shandite-type Co3InSnS2 / AMSET without the carriers' screening of phonons (r2SCAN's bands fitted to HSE06's, with spin-orbit coupling) / n-type carrier mobility at 300 K computed with AMSET 17 cm²/(V s) / peak n-type thermoelectric power factor S²σ at 300 K from AMSET 50.8 μW/(cm K²) / Seebeck coefficient calculated with AMSET at 300 K and an electron concentration of 10¹⁹ cm⁻³ -523 μV K⁻¹ / ZT at optimal n-type doping (T = 300 K, assumed κL) 0.84 / second-best-axis μn at 300 K computed with AMSET 11 cm²/(V s) / Fröhlich scattering rate for electrons in the pristine material at 300 K 49.0 per ps